First-principles data

At the r2SCAN+rVV10 level, Y₆Ge₂SbSe₃ (C2/m) shows an yttrium 4d density of states at the Fermi energy per eV per yttrium atom of 0.28, a germanium 4s density of states at the Fermi energy per eV per germanium atom of 0.001, a germanium 4p density of states at the Fermi energy per eV per germanium atom of 0.080, an antimony 5s density of states at the Fermi energy per eV per antimony atom of 0.001, an antimony 5p density of states at the Fermi energy per eV per antimony atom of 0.070 and a selenium 4p density of states at the Fermi energy per eV per selenium atom of 0.038.